DFT results

r2SCAN gives AgScTe₂O₈ (space group Cmmm, No. 65) (remark: without LO-TO splitting) an ω_max(Γ) of 722 cm-1.
r2SCAN predicts that MgGaAlSeSTe2 (space group P1) (+1.5% biaxial strain in the (010) plane, other dimensions held) (remark: without LO-TO splitting) has an ω_max(Γ) of 392 cm-1.